We ran DFT-r2SCAN on YPd (Cmcm) and found that its conventional cell volume (Z = 4) is 178.3 Å³.
We ran DFT-r2SCAN on MnTi6S12 (C2/m) and found that its unit-cell volume (Z = 2) is 726.9 Å³.
We ran r²SCAN+rVV10 on CaTiSb2 (R-3m) and found that its volume of the unit cell (hexagonal axes) is 311.8 Å³ and its number of atoms in the cell is 12.
When Na4SeSO8 (F222) is calculated with DFT-PBEsol, the volume of the conventional unit cell is 748.2 Å³, the number of formula units Z is 4 and the volume per atom is 13.36 Å³.
We ran DFT-r2SCAN on Ta3Nb3Ga2 (R32) and found that its cell volume (hexagonal axes) is 412.6 Å³ and its number of formula units Z is 3.
We ran DFT-PBE on cerium scandium borate (R32) and found that its volume of the conventional unit cell (hexagonal axes) is 679.2 Å³ and its number of formula units Z is 3.
When Pt5Zn (C2/m) is calculated with MACE-MPA-0 (machine-learned potential), the unit cell volume (12 atoms) is 183.6 Å³ and the volume per atom is 15.30 Å³.
We ran MACE-MPA-0+D3(BJ) (machine-learned potential) on GaAlTe3 (Cmc2_1) and found that its cell volume (20 atoms) is 568.8 Å³.
When LaPdCuSi2 (I-4m2) is calculated with DFT (LDA), the conventional cell volume is 168.6 Å³, the number of atoms in the cell is 10 and the volume per atom is 16.86 Å³.
When RbNa2SnF8 (P2/m) is calculated with DFT-r2SCAN, the unit cell volume (12 atoms) is 194.6 Å³ and the volume per atom is 16.22 Å³.
We ran DFT-PBE on PrRh2Ge2 (I4/mmm) and found that its unit cell volume is 186.0 Å³, its number of atoms in the cell is 10 and its volume per atom is 18.60 Å³.
When Nb2Ru3Ge2 (R3m) is calculated with DFT-r2SCAN, the conventional cell volume (hexagonal axes) is 332.8 Å³ and the number of atoms in the cell is 21.
We ran r²SCAN+rVV10 on Cs2Ir3Sb3 (P6_3/mcm) and found that its unit-cell volume is 549.0 Å³ and its number of atoms in the cell is 16.
When C12H4Sb2Se2 (P-1) is calculated with rVV10, the unit cell volume (Z = 2) is 556.0 Å³.
We ran DFT-r2SCAN on Fe5Pd (P4/nmm) and found that its unit cell volume is 296.9 Å³ and its number of formula units Z is 4.
When Sc4PtSi (P2_1/m) is calculated with DFT-r2SCAN, the unit cell volume (12 atoms) is 245.0 Å³ and the volume per atom is 20.42 Å³.
We ran DFT-r2SCAN on Hf4AuAlN2 (P-6m2) and found that its unit cell volume is 126.0 Å³ and its number of atoms in the cell is 8.
We ran SCAN+rVV10 on Cs2AuCl (R3m) and found that its unit-cell volume (hexagonal axes, 12 atoms) is 517.5 Å³.
When La2CdO2 (Fmmm) is calculated with DFT-PBEsol, the unit cell volume is 443.0 Å³, the number of atoms in the cell is 20 and the volume per atom is 22.15 Å³.
When PrRh3C (Pm-3m) is calculated with DFT-r2SCAN, the volume of the unit cell (5 atoms) is 75.10 Å³.
We ran DFT-r2SCAN on VMoSi2Ge2 (Cm) and found that its volume of the unit cell (12 atoms) is 166.3 Å³.
We ran r²SCAN+rVV10 on Heusler Pd2TiIn and found that its unit cell volume is 259.2 Å³ and its number of atoms in the cell is 16.
When Zn5STe4 (R3m) is calculated with DFT-r2SCAN, the conventional cell volume (hexagonal axes) is 801.6 Å³ and the number of formula units Z is 3.
We ran DFT-HSE06 on Al4SnSb2Se (I-42m) and found that its unit cell volume is 449.8 Å³ and its number of formula units Z is 2.
We ran optB86b-vdW on VIrGe (F-43m) and found that its volume of the unit cell is 197.3 Å³ and its number of atoms in the cell is 12.
When ScTaN2 (P63/mmc) is calculated with DFT-PBE, the volume of the conventional unit cell (8 atoms) is 86.80 Å³.
When LuAg4Sc3S8 (R3m) is calculated with DFT-r2SCAN, the volume of the unit cell (hexagonal axes) is 1022 Å³ and the number of formula units Z is 3.
When CsRbSeO3 (P-3m1) is calculated with DFT-r2SCAN, the cell volume (Z = 2) is 272.8 Å³.
When LiIrSSe (R3m) is calculated with vdW-DF2, the volume of the unit cell (hexagonal axes) is 278.0 Å³ and the number of atoms in the cell is 12.
We ran DFT-PBEsol on YZn2 (P6_3/mmc) and found that its unit cell volume (Z = 4) is 217.7 Å³.
When In3As2 (P-3m1) is calculated with DFT-PBEsol, the volume of the unit cell is 126.6 Å³ and the number of formula units Z is 1.
We ran DFT-PBEsol on WMoO6 (Cmm2) and found that its cell volume is 445.2 Å³ and its number of formula units Z is 4.